r2SCAN run on B4 Mg1 Ti1 (Immm, no. 71) finished: cell volume = 107.6 Å³, number of formula units Z = 2, volume per atom = 8.970 Å³